Computed values

## Hf2RhGe (P21/m)
DFT (r2SCAN) results
ε_2^inter(3 eV): 14
ε_2^inter(5 eV): 11

## ScZr2As3 (C2/m, no. 12)
DFT (r2SCAN) results
ε_2^inter(0.5 eV): 41
ε_2^inter(0.75 eV): 25
ε_2^inter(1 eV): 16
ε_2^inter(1.25 eV): 14
ε_2^inter(1.5 eV): 12
ε_2^inter(2 eV): 10